Computed values

a (101)-oriented Al2Tm3 surface (P4_2/mnm, no. 136) (top layer Tm, then Al) was studied in r²SCAN, where its surface energy γ equals 1.19 J/m2.

Within r²SCAN, HfNi9Sn2 (P4/mmm, no. 123) (remark: metallic, and in good metals electrons carry most of the heat) is found to have a B/G of 2.12, a longitudinal acoustic velocity of 5.46 km/s, a transverse wave speed cT of 2.94 km/s, a vm of 3.28 km/s, a Debye temperature of 420 K and an amorphous limit of the lattice thermal conductivity of 1.2 W m-1 K-1.

Fe3Ir2Ni6Pd (Pmm2, no. 25) (+2.4% biaxial strain in the (001) plane, other dimensions held) was studied in PBEsol, where its electronic density of states near the Fermi level (within about 0.4 eV) equals 1.049 states/eV per atom, its electron spin polarization in an energy window around EF equals -28.80 %, its maximum local spin moment equals 3.027 Bohr magnetons, its energy difference ΔE with respect to the unstrained lattice equals 20.01 meV atom⁻¹ and its average of the two in-plane principal stresses (tension taken as positive) equals 10.81 GPa.

Within r²SCAN, Ge6Ho2Pd (Amm2, no. 38) is found to have a real part of the dielectric function at 633 nm of -2.8 and an imaginary permittivity ε″ at 633 nm of 23.

A La_{Sr} center in O3SrZn2 (Immm, no. 71) (in the growth that favours it most) was studied in r2SCAN with HSE06 band edges, where its formation energy in the +1 charge state with the Fermi level at the valence band maximum equals -1.73 eV and its formation energy in the 0 charge state with the Fermi level at the valence band maximum equals 1.24 eV.

Within HSE06+SOC, Al6Ge5 (R-3c, no. 167) is found to have a Seebeck coefficient S of the undoped material at 600 K of -205 uV/K and a Seebeck coefficient S of the undoped material at 900 K of -133 uV/K.

BrK3SSeTe (Pm, no. 6) was studied in r²SCAN, where its ΔHf equals -1.21 eV atom⁻¹.

Positive charge carriers (holes) in La2O4SeSi (Pbcm, no. 57) was studied in HSE06+SOC, where its (S²σ/τ)_max at T = 300 K equals 22 ×10¹⁰ W/(m K² s), its (S²σ/τ)_max at T = 600 K equals 38 ×10¹⁰ W/(m K² s) and its (S²σ/τ)_max at T = 900 K equals 48 ×10¹⁰ W/(m K² s).